{"formula": "Hf1.25Sc3.75Ga3", "sg": "P6_3/mcm, No. 193", "case": "random-alloy phase", "xc": "r2SCAN", "formation energy [eV per atom]": -0.57}
{"formula": "MgNiO3", "sg": "R-3, No. 148", "xc": "r2SCAN", "formation energy [eV per atom]": -1.74}
{"formula": "Ba2C6CaN6O6", "sg": "R-3, No. 148", "xc": "HSE06+D3", "formation energy [eV per atom]": -1.38}
{"formula": "Li5S5U", "sg": "C2/m, No. 12", "xc": "r2SCAN", "formation energy [eV per atom]": -1.54}